First-principles data

With r2SCAN+D4, we obtain for C16H2Br2F10N4 [P-1, No. 2] a volume of the unit cell of 416.2 Å³, a number of atoms in the cell of 34 and a volume per atom of 12.24 Å³.
With PET-MAD-S 1.6 (machine-learned potential), we obtain for Ge1 Sb4 Se8 Sn1 [Cm, No. 8] a volume of the unit cell of 814.8 Å³, a number of formula units Z of 2 and a volume per atom of 29.10 Å³.
With r2SCAN+D3(BJ)-ATM, we obtain for N1 Se1 Ta1 [C2/m, No. 12] a volume of the unit cell of 477.8 Å³ and a number of formula units Z of 8.
Calculations on Ir1 P2 Zr6 [P-62m, No. 189] with DFT (r2SCAN) yield a volume of the unit cell of 173.4 Å³, a number of formula units Z of 1 and a volume per atom of 19.27 Å³.
With r2SCAN+rVV10, we obtain for C9H6CoN8O2 [C2, No. 5] a volume of the unit cell (Z = 4) of 1084 Å³.
With SevenNet-l3i5 (machine-learned potential), we obtain for Al1 Ir1 Y1 [P-62m, No. 189] a volume of the unit cell of 175.0 Å³, a number of formula units Z of 3 and a volume per atom of 19.44 Å³.
With PET-OMAD-S (machine-learned potential), we obtain for MgHgS2 [P-4m2] a volume of the unit cell of 95.20 Å³ and a number of atoms in the cell of 4.
With DFT (r2SCAN), we obtain for Al3 Ca5 Ga2 Sn1 [P-6m2, No. 187] a volume of the unit cell (Z = 1) of 269.5 Å³.
Calculations on Ta2NbIrNi2 [I4mm] with SOGGA yield a volume of the unit cell of 345.4 Å³ and a number of atoms in the cell of 24.
Calculations on Au2 Br1 Cs3 [P4/mmm, No. 123] with DFT (PBEsol) yield a volume of the unit cell (Z = 1) of 222.6 Å³.
Calculations on HfMoCN [R3m] with PET-OMat-S (machine-learned potential) yield a volume of the unit cell (hexagonal axes, Z = 3) of 133.9 Å³.
Calculations on Cd2MgZnS2Se2 [Pm] with PET-OMAD-S (machine-learned potential) yield a volume of the unit cell of 195.1 Å³ and a number of formula units Z of 1.
Calculations on LaOF [P42/mmc] with hybrid DFT (HSE06) yield a volume of the unit cell (6 atoms) of 94.26 Å³ and a volume per atom of 15.71 Å³.
Calculations on N4 Ta1 Zr3 [P-6m2, No. 187] with DFT (r2SCAN) yield a volume of the unit cell of 93.20 Å³ and a number of atoms in the cell of 8.
Calculations on Hg3Ga2S6 [P21] with DFT (r2SCAN) yield a volume of the unit cell of 522.5 Å³ and a number of atoms in the cell of 22.
With PET-OMat-S (machine-learned potential), we obtain for Al5 Pd1 Tb1 [P4/mmm, No. 123] a volume of the unit cell of 129.7 Å³, a number of atoms in the cell of 7 and a volume per atom of 18.53 Å³.
With hybrid DFT (HSE06), we obtain for Ge2 Ta1 [P6_222, No. 180] a volume of the unit cell (Z = 3) of 143.6 Å³ and a volume per atom of 15.95 Å³.
Calculations on C10H6Ga2F4N4 [C2/m, No. 12] with r2SCAN+D3(BJ) yield a volume of the unit cell (Z = 2) of 609.3 Å³.
With DFT (r2SCAN), we obtain for Al2 B2 Cr1 Nb3 [P3m1, No. 156] a volume of the unit cell (8 atoms) of 114.7 Å³ and a volume per atom of 14.33 Å³.
Calculations on Mo1 Nb1 W2 [F-43m, No. 216] with DFT (r2SCAN) yield a volume of the unit cell (Z = 4) of 259.9 Å³.
With DFT (r2SCAN), we obtain for Ti3Re3Si2B [P3] a volume of the unit cell (18 atoms) of 243.2 Å³.
Calculations on Pd6Ag2Au [Fmmm] with DFT (r2SCAN) yield a volume of the unit cell of 564.1 Å³ and a number of atoms in the cell of 36.
Calculations on Si1 Te2 [Ibam, No. 72] with PBEsol+D3(BJ) (remark: doubtful: it relaxed to a cell whose proportions differ from the given one's by over 8%) yield a volume of the unit cell of 348.1 Å³, a number of atoms in the cell of 12 and a volume per atom of 29.01 Å³.
Calculations on S6 Ta3 Zn1 [P6_322, No. 182] with DFT (r2SCAN) yield a volume of the unit cell of 361.8 Å³ and a number of formula units Z of 2.
Calculations on Ca2 O6 Si1 Ti1 [P2_1/c, No. 14] with hybrid DFT (HSE06) yield a volume of the unit cell (20 atoms) of 201.4 Å³.
With rev-vdW-DF2, we obtain for Zr2Si3C4Ge [R3m] a volume of the unit cell (hexagonal axes) of 414.2 Å³ and a number of atoms in the cell of 30.
With DFT (r2SCAN), we obtain for Al1 Cl6 Li1 Tl2 [Fm-3m, No. 225] a volume of the unit cell of 931.6 Å³ and a number of formula units Z of 4.
With DFT (r2SCAN), we obtain for Au1 F3 Zn1 [Pbca, No. 61] a volume of the unit cell of 532.4 Å³, a number of formula units Z of 8 and a volume per atom of 13.31 Å³.
Calculations on Au1 Ba6 Sr2 [Fm-3m, No. 225] with DFT (r2SCAN) yield a volume of the unit cell of 2158 Å³ and a number of formula units Z of 4.
With DFT (PBE), we obtain for CsCl-type CsI a volume of the unit cell of 101.9 Å³ and a number of formula units Z of 1.
With DFT (LDA), we obtain for Al5 As2 Sb3 [Cm, No. 8] a volume of the unit cell (20 atoms) of 516.3 Å³ and a volume per atom of 25.82 Å³.
Calculations on Cr9 Ge4 La1 [I4/mcm, No. 140] with DFT (PBE) yield a volume of the unit cell of 805.8 Å³ and a number of formula units Z of 4.